Calculated properties

LiRh2Si2 (P4/mbm) by DFT (PBE) -> cell volume 136.4 Å³, number of atoms in the cell 10, volume per atom 13.64 Å³
SnGe (No. 51) by RPBE -> cell volume 126.9 Å³, number of formula units Z 2
Ca₂In₂Se₅ (No. 164) by optPBE-vdW -> cell volume 268.5 Å³, number of formula units Z 1
SrCaRuGa (No. 6) by HSE03 -> cell volume 249.6 Å³, number of atoms in the cell 8
zinc-blende BeSe (F-43m) by r2SCAN+rVV10 -> cell volume (8 atoms) 136.4 Å³
rhombohedral LaFeO3 (R-3c) by r2SCAN meta-GGA (remark: doubtful) -> cell volume (hexagonal axes, 30 atoms) 366.3 Å³
MgCu₂In₂S₅ (No. 8) by r2SCAN meta-GGA -> cell volume 430.4 Å³, number of formula units Z 2
CsSiS3 (P-1) by PET-OMat-S (machine-learned potential) -> cell volume 293.3 Å³, number of atoms in the cell 10
4H-SiC by r2SCAN meta-GGA -> cell volume (Z = 4) 82.64 Å³
PbCdF4 (P4/mmm) by HSE06 hybrid DFT -> cell volume 91.81 Å³, number of atoms in the cell 6
ScSeTe (No. 2) by HSE06 hybrid DFT -> cell volume 159.3 Å³, number of formula units Z 2
CdMg₂As₂ (No. 164) by MACE-MPA-0+D3(BJ) (machine-learned potential) -> cell volume (Z = 1) 109.2 Å³
GaAl₂As₃ (No. 31) by DFT (PBEsol) -> cell volume (Z = 2) 273.4 Å³
Cs₂Hg₃S₄ (No. 72) by revPBE -> cell volume 1222 Å³, number of atoms in the cell 36
Sc₂ZnS (No. 63) by DFT (PBEsol) -> cell volume (16 atoms) 287.5 Å³
Pt3NiSi4 (Pm) by DFT-LDA -> cell volume (8 atoms) 111.6 Å³, volume per atom 13.95 Å³
half-Heusler FeTiTe by r2SCAN meta-GGA -> cell volume 199.6 Å³, number of formula units Z 4
YAg2Al (Fm-3m) by WC -> cell volume 307.4 Å³, number of formula units Z 4
TiMoNi₂Si₄ (No. 10) by DFT (PBE) -> cell volume (Z = 1) 107.1 Å³
Ru₄Al₃Ga (No. 229) by PET-OMAD-S (machine-learned potential) -> cell volume 211.0 Å³, number of formula units Z 2
TiNbVN₃ (No. 5) by MACE-MPA-0 (machine-learned potential) -> cell volume (Z = 2) 116.3 Å³, volume per atom 9.693 Å³
BaCaZn (C2/m) by r2SCAN meta-GGA -> cell volume (Z = 4) 466.5 Å³
Hf₂Cu₂SnSiAs₂ (No. 115) by HSE06 hybrid DFT -> cell volume 136.3 Å³, number of formula units Z 1
Nb2V3Pt (Cmmm) by DFT (PBEsol) -> cell volume (Z = 2) 177.1 Å³